| compound | symmetry | system | method | remark | result |
|---|---|---|---|---|---|
| Co4MnS8 | C2/m, monoclinic | evaluated at temperature T = 600 K | r2SCAN | metallic, and in good metals electrons carry most of the heat; the lattice part leaves out scattering by electrons, so may be too high | phonon thermal conductivity along the a axis 1.2 W/m·K; b-direction phonon thermal conductivity k_ph 6.5 W/m·K; phonon thermal conductivity parallel to c 4.6 W/m·K |
| InP5 | Pmc2_1, orthorhombic | - | r²SCAN with spin–orbit coupling | The undoped crystal's own electrons and holes change the coefficient by 10 μV/K or more up to 10¹⁸ per cm³ at 600 K and up to 10¹⁹ at 900 K, and the second set's often at heavier doping and lower temperature too. Those values hang on the gap, and on giving electrons and holes the same relaxation time. r2SCAN usually makes a gap too narrow. HSE06 gives these bands a gap of 0.90 eV | Seebeck coefficient S of the undoped material at 300 K -254 μV K⁻¹; Seebeck coefficient S of the undoped material at 600 K -62 μV K⁻¹; Seebeck coefficient S of the undoped material at 900 K -5 μV K⁻¹ |